compound & symmetry & system & method & remark & result & experiment \\
\hline
Cs$_{2}$Cu(SeO$_{4}$)$_{2}$·4H$_{2}$O & P2$_{1}$/c & - & r²SCAN & - & net magnetization 0.04 Bohr magnetons per atom & - \\
K$_{6}$CdPb$_{8}$ & C2/m & - & r²SCAN & - & enthalpy of formation -0.32 eV atom⁻¹ & - \\
Ba2 Ni1 O6 Ru1 & R-3m, #166 & - & r²SCAN+U & may be too low, without LO-TO splitting & largest phonon frequency in the Brillouin zone 691 cm-1 & - \\
Nb2C & P-3m1 & - & HSE & - & density of states within about 0.2 eV of the Fermi energy 0.217 states/eV per atom & - \\
YPtAu$_{2}$ & I$\bar{4}$m2 & - & r²SCAN & - & Y 4d partial density of states at the Fermi level per eV per Y atom 0.38; Pt 5d partial density of states at the Fermi level per eV per Pt atom 0.12; Au 5d partial density of states at the Fermi level per eV per Au atom 0.045 & - \\
palladium diselenide (PdSe$_{2}$) & P2$_{1}$/c & - & r²SCAN+rVV10 & - & second-order elastic constant C$_{46}$ -13.3 GPa & - \\
Tl$_{3}$Mg$_{2}$Br$_{7}$ & Cmmm & - & r²SCAN+rVV10 & - & cell volume per atom 29.6 Å³ per atom & - \\
brownmillerite Sr$_{2}$ScGaO$_{5}$ & - & - & r²SCAN & - & largest thickness-shear coupling k² 3.2 %; largest thin-film piezoelectric coefficient e$_{31}$,f 1.00 C/m²; maximum energy harvesting figure of merit 5.4 GPa & - \\
Pm$_{2}$P$_{3}$N$_{7}$ & C2/c & - & r²SCAN & - & electron DOS mass m$_{de}$ 1.2 m0; electron effective density of states (Nc) at 300 K 3.5e+19 cm^-3; gap to the next-higher conduction band 0.03 eV; effective mass (holes) 1.9 m0; m$_{h}$* (DOS) 2.0 m0; N$_{V}$ (300 K) 6.9e+19 cm^-3 & - \\
kesterite Cu$_{2}$BeSnSe$_{4}$ & - & - & DD-r²SCANH with spin-orbit coupling & - & calculated bandgap 1.00 eV & - \\
CuC$_{4}$ONH$_{7}$Cl(010) & C2/m & top layer 2 H, then Cl, from the bulk band edges & r²SCAN+rVV10 & - & surface ionisation energy 5.57 eV & - \\
tetragonal bismuth oxide bromide(001) & P4/nmm & - & r²SCAN+rVV10 & - & surface ionisation energy 7.44 eV & BiOBr (P4/nmm): surface ionisation energy = 5.94 eV (as-prepared powder, UPS) \\
V$_{5}$MnRu$_{6}$ & Cmmm & - & r²SCAN & - & shortest V–Ru bond length 2.56 Å; shortest Mn–Ru bond length 2.61 Å & - \\
Cs$_{2}$Sr$_{2}$BiSb & P4mm & - & r²SCAN+rVV10 & - & electron occupation of the 5s subshell per antimony atom 1.8; occupied Sb 5s band centre relative to the VBM -7.44 eV; electron occupation of the 5p subshell per antimony atom 4.9; occupied Sb 5p band centre relative to the VBM -0.57 eV & - \\
Y$_{6}$Ge$_{3}$TeSe$_{2}$ & C2/m & - & r²SCAN+rVV10 & - & cell volume per atom 25.7 Å³ per atom & - \\
Ta$_{3}$RhBe$_{8}$ & P3m1 & - & r²SCAN & - & bandwidth of hyperbolic dispersion 0.00 eV; average interband dielectric loss factor ε″ over the 800–2500 nm band 40 & - \\
CuMgFeO$_{3}$ & P4/nmm & - & r²SCAN+U & - & enthalpy of formation -1.70 eV atom⁻¹ & - \\
C$_{16}$H$_{20}$FeN$_{14}$S$_{2}$ & P$\bar{1}$ & conduction-band electrons & HSE06 + SOC & The electrons are so heavy that they may hop rather than move in bands, which the calculation assumes & thermopower S with 1e+18 carriers/cm³ at 900 K -778 μV/K; thermopower S with 1e+19 carriers/cm³ at 900 K -580 μV/K; thermopower S with 1e+20 carriers/cm³ at 900 K -381 μV/K; thermopower S with 1e+21 carriers/cm³ at 900 K -182 μV/K & - \\
RbLiGe$_{2}$Cl$_{6}$ & C2/c & - & r²SCAN+rVV10 & - & Bader volume averaged over Rb sites 28.6 Å³; Bader volume averaged over Li sites 3.9 Å³; Bader volume averaged over Ge sites 20.8 Å³; Bader volume averaged over Cl sites 31.9 Å³ & - \\
cesium sodium bismuth chloride (Cs$_{2}$NaBiCl$_{6}$) & Fm$\bar{3}$m & mobile holes (h⁺) & HSE06 + SOC & - & thermopower S with 1e+18 carriers/cm³ at 600 K 760 μV/K; thermopower S with 1e+19 carriers/cm³ at 600 K 561 μV/K; thermopower S with 1e+20 carriers/cm³ at 600 K 362 μV/K; thermopower S with 1e+21 carriers/cm³ at 600 K 156 μV/K & - \\
RbIF & I4/mmm & - & GGA-PBEsol & - & highest Γ-point phonon frequency of the simulation cell 272.2 cm-1 & - \\
VTaS$_{4}$ & P2$_{1}$2$_{1}$2 & - & r²SCAN & - & cell volume per atom 18.3 Å³ per atom & - \\
Ca$_{5}$In$_{2}$ & Ibam & - & r²SCAN & - & second-order elastic constant C$_{11}$ 49.2 GPa; second-order elastic constant C$_{12}$ 17.8 GPa; second-order elastic constant C$_{13}$ 20.3 GPa; second-order elastic constant C$_{22}$ 48.4 GPa; second-order elastic constant C$_{23}$ 16.2 GPa; second-order elastic constant C$_{33}$ 49.5 GPa & - \\
Sr$_{2}$AgGa$_{3}$Sn$_{4}$ & P$\bar{4}$m2 & - & r²SCAN & - & Bader volume averaged over Sr sites 21.6 Å³; Bader volume averaged over Ag sites 25.0 Å³; Bader volume averaged over Ga sites 23.0 Å³; Bader volume averaged over Sn sites 30.9 Å³ & - \\
FeCo$_{2}$Sn & P4/mmm & biaxially strained by +1.6% in the (001) plane, cell otherwise fixed & GGA-PBEsol & doubtful & strain energy 6.159 meV/atom & - \\
Cs$_{5}$AgO$_{2}$Te & P4/mmm & - & r²SCAN & - & cell volume per atom 39.2 Å³ per atom & - \\
Ag2ZnSiTe4 & I-42m & at 300 K & r²SCAN+rVV10 & - & lattice thermal conductivity along the a axis within a single 100 nm grain 1.1 W m-1 K-1; intragranular κ$_{lat}$ along the b axis (grain size 100 nm) 1.1 W m-1 K-1; lattice contribution to the thermal conductivity along c within one grain of size 100 nm 0.61 W m-1 K-1 & - \\
yttrium thiophosphate (YPS$_{4}$) & P$\bar{1}$ & - & r²SCAN+rVV10 & - & largest phonon frequency in the Brillouin zone 633 cm-1; highest LO phonon frequency at Γ 633 cm-1; mean vibrational frequency 259 cm-1; θ$_{D}$ (from mean phonon frequency) 498 K; maximum phonon gap width Δω$_{max}$ 98 cm-1; vibrational energy at 0 K 48.2 meV/atom & - \\
CuTiS$_{2}$ & P3m1 & double counting: fixed, bands: r2scan, kelvin: 600 & r²SCAN+DMFT at 600 K with a fixed double counting, paramagnetic & - & calculated paramagnetic-phase band gap from dynamical mean-field theory 0.0 eV; largest long-lived local moment of the paramagnet along a single axis from dynamical mean-field theory 0.50 μB; max. local √⟨m_z²⟩ (DMFT) 1.56 μB & - \\
CsLiHg$_{2}$Br$_{6}$ & R$\bar{3}$ & - & r²SCAN+rVV10 shifted to the HSE06 gap & - & RI (long-wavelength limit) 1.89; clamped-ion dielectric permittivity ε(∞) 3.55; index of refraction n for 589 nm light 1.96; optical anisotropy Δn in the long-wavelength limit 0.041; birefringence at a wavelength of 589 nm 0.057; Abbe number 16 & - \\
Cs$_{2}$OsO$_{2}$F$_{4}$ & C2/m & uniaxial strain ∥ [001]: -1.2% & r²SCAN & - & lattice parameter a 10.71 Å; unit-cell parameter b 6.383 Å; unit-cell parameter c 4.927 Å; calculated density 5.564 g/cm^3; mean NN distance 2.154 Å; shortest center-to-vertex distance in the O coordination polyhedron 1.737 Å & - \\
Fr$_{2}$NaMoI$_{6}$ & Fm$\bar{3}$m & - & HSE & - & largest magnitude of the magnetisation integrated over one Mo-centred atomic sphere 2.42 μB & - \\